First-principles data

DFT-r2SCAN run on Be₂Co [P6₄22, No. 181] finished: conventional cell volume (9 atoms) = 75.33 Å³
DFT-PBEsol run on In2Ga3As5 [C2] finished: unit cell volume = 494.2 Å³, number of atoms in the cell = 20